Calculated properties

Formula & Symmetry & Method & Remark & Result \\
\hline
Y$_4$As$_3$ & I$\bar{4}$3d, No. 220 & r2SCAN+D4 & the magnetic order is undecided & magnetic moment 0.3 μB per atom \\
ScPd7Ge2 & I4/mmm & r²SCAN & - & quadrupole coupling size (Ge) 6.05 MHz; highest NQR line (Ge) 1.01 MHz \\
NiNa$_2$KO$_2$ & P2$_1$/c, No. 14 & r²SCAN & - & volume 16 Å³ per atom \\
Pd$_{12}$CrSc$_3$ & P4/mmm, No. 123 & r²SCAN & - & mean Bader basin volume (Sc) 9.8 Å³; mean Bader basin volume (Cr) 11.0 Å³; mean Bader basin volume (Pd) 17.3 Å³ \\